Calculated properties

| Formula | Space group | Case | Method | Remark | Result |
|---|---|---|---|---|---|
| ThOSe | P4/nmm | F substitutional on Se (F_Se) | HSE06 hybrid DFT | - | E(0/+1) - E_VBM 1.60 eV; donor ionization energy (0/+1) 0.01 eV |
| titanite (CaTiSiO5) | C2/c | Si-on-Ti antisite defect (Si_Ti) | DD-RSH-CAM | - | E(0/+1) - E_VBM 2.29 eV; donor ionization energy (0/+1) 4.06 eV |
| 2H-WSe2 | - | Mo at an interstitial site (Mo_i) | r²SCAN+rVV10 with HSE06 band edges | further charges may be stable | E(+1/+2) - E_VBM 0.80 eV; E_CBM - E(+1/+2) 0.70 eV; acceptor ionization energy (-1/0) 1.19 eV; E_CBM - E(-1/0) 0.31 eV |
| diamond cubic Si | - | pair made of a P substitutional and a Zn substitutional (P_Si–Zn_Si) | HSE06 hybrid DFT | at or just beyond a band edge in HSE06 | E(0/+1) - E_VBM 0.01 eV; donor ionization energy (0/+1) 1.14 eV |
| triclinic La2W2O9 | - | Mg substitutional on La (Mg_La), Wyckoff 2i, at 0.34 0.85 0.74 in direct coordinates | r²SCAN with HSE06 band edges | further charges may be stable | E(+1/+3) - E_VBM 0.89 eV; E_CBM - E(+1/+3) 3.60 eV; acceptor ionization energy (-1/0) 1.22 eV; E_CBM - E(-1/0) 3.27 eV |
| 1:2 ordered perovskite Ba3MgTa2O9 | - | H at an interstitial site (H_i) | HSE06 hybrid DFT | - | E(-1/+1) - E_VBM 4.21 eV; E_CBM - E(-1/+1) 0.64 eV |
| Mg4SnSe6 | Cc | N on Se's site, site 4a at 0.34 0.22 0.54 | HSE06 hybrid DFT | - | E(-1/+1) - E_VBM 0.80 eV; E_CBM - E(-1/+1) 1.88 eV |
| Ca3Al2P4 | C2/c | Ca-on-Al antisite defect (Ca_Al) | r²SCAN with HSE06 band edges | further charges may be stable | acceptor ionization energy (-1/0) 0.15 eV; E_CBM - E(-1/0) 1.77 eV |
| Cd2SnGeP4 | I-4 | Cd vacancy, site 2c at 0 0.5 0.25 | HSE06 hybrid DFT | further charges may be stable | E(+1/+2) - E_VBM 0.47 eV; E_CBM - E(+1/+2) 0.93 eV; E(-2/+1) - E_VBM 0.48 eV; E_CBM - E(-2/+1) 0.92 eV |
| Sr4Nb2O9 | P63/m | interstitial O (O_i) | r²SCAN with HSE06 band edges | further charges may be stable | acceptor ionization energy (-1/0) 2.40 eV; E_CBM - E(-1/0) 3.02 eV; E(-2/-1) - E_VBM 2.70 eV; E_CBM - E(-2/-1) 2.71 eV |
| monoclinic ZrO2 | P21/c | pair made of a Mg substitutional on Zr and a Sr substitutional on Zr (Mg_Zr–Sr_Zr) | r2SCAN meta-GGA | the host may rearrange around Mg_Zr–Sr_Zr(0); the host may rearrange around Mg_Zr–Sr_Zr(-2) | E(-2/0) - E_VBM 0.37 eV |
| Sb2O3 | Pccn | Eu on Sb's site | r²SCAN with HSE06 band edges | further charges may be stable | acceptor ionization energy (-1/0) 1.52 eV; E_CBM - E(-1/0) 1.67 eV |
| Ba2CaAl2P4 | C2/m | La substitutional on Ca (La_Ca) | HSE06 hybrid DFT | - | E(0/+1) - E_VBM 1.00 eV; donor ionization energy (0/+1) 0.02 eV |
| α-neodymium metaborate | - | Nd-site Co | HSE06 hybrid DFT | 4f levels left out | E(-4/-2) - E_VBM 6.30 eV; E_CBM - E(-4/-2) 1.08 eV |
| Li2TaNbO6 | R3 | missing O atom (v_O), site 9b, x/a = 0.05, y/b = 0.34, z/c = 0.78 | r²SCAN with HSE06 band edges | further charges may be stable | E(+1/+2) - E_VBM 4.17 eV; E_CBM - E(+1/+2) 0.93 eV; E(0/+1) - E_VBM 4.39 eV; donor ionization energy (0/+1) 0.71 eV |
| wurtzite GaN | - | pair made of a Mg substitutional on Ga and F at an interstitial site (Mg_Ga–F_i) | r2SCAN meta-GGA | Mg_Ga–F_i can rearrange into a lower defect | acceptor ionization energy (-1/0) 0.52 eV; E(-2/-1) - E_VBM 0.86 eV |